At the HSE06 level, wurtzite magnesium telluride shows a volume of the conventional unit cell of 135.3 Å³ and a number of atoms in the cell of 4.
At the EAM (force field) level, intermetallic Ti3Au in I4/mmm, tetragonal (remark: doubtful: it relaxed to a cell whose proportions differ from the given one's by over 8%) shows a cell volume (Z = 2) of 144.7 Å³.
According to r2SCAN+rVV10, Ge1 Se3 Te2 Y6 in C2/m, monoclinic has a unit cell volume of 618.7 Å³ and a number of atoms in the cell of 24.
According to r2SCAN, C-type lanthanum(III) oxide has a cell volume (Z = 16) of 1474 Å³.
At the PBE level, rock-salt calcium sulphide shows a volume of the conventional unit cell of 188.4 Å³ and a number of atoms in the cell of 8.
According to LDA, beta-sodium azide has a conventional cell volume (hexagonal axes, Z = 3) of 159.5 Å³.
At the optB88-vdW level, Cu1 P1 Pt1 Te2 in Cmc2_1, orthorhombic shows a cell volume V (20 atoms) of 456.7 Å³.
According to PBEsol, Na2ZnBr4 (sodium zinc bromide) in Pnma, orthorhombic has a unit cell volume (Z = 4) of 823.8 Å³.
According to OFR2, Be5Co in F-43m has a unit cell volume (Z = 4) of 192.1 Å³ and a volume per atom of 8.004 Å³.
At the HSE06 level, bismuth fluoride in P6_3/mmc, hexagonal shows a unit cell volume of 103.6 Å³ and a number of atoms in the cell of 8.
At the r2SCAN0 level, K4Na2AsP in P-6m2 shows a conventional cell volume of 248.2 Å³, a number of formula units Z of 1 and a volume per atom of 31.02 Å³.
According to PET-OMat-S (machine-learned potential), Be3 Bi1 P1 in Pmm2, orthorhombic has a conventional cell volume of 82.82 Å³ and a number of atoms in the cell of 5.